Simulation summary

1. Re₂Ta₂SeTe₇ (No. 156): r2SCAN+rVV10 unit cell volume 310.7 Å³, number of formula units Z 1
2. Ta₃Sb₄ (tantalum antimonide) (No. 139): r2SCAN+rVV10 cell volume V (14 atoms) 338.0 Å³
3. D0a Cu₃Ti: SG4 unit cell volume (Z = 2) 99.97 Å³
4. ordered GaSe₀.₅S₀.₅ (No. 187): LDA unit-cell volume 179.9 Å³, number of atoms in the cell 8
5. RhCu₂TeO₆ (No. 2): r2SCAN unit cell volume (Z = 2) 246.0 Å³
6. Ca2AgZnF8 (P-1): r2SCAN unit cell volume (Z = 1) 156.8 Å³
7. SnSiO₄ (No. 160): OFR2 (remark: doubtful: the cells may differ in a second way, such as a distortion that only some of them made, so their differences needn't come from the stated change) unit cell volume (hexagonal axes) 1253 Å³, number of formula units Z 12
8. Hf5MnSb2 (I4/mcm): PBE cell volume (32 atoms) 666.6 Å³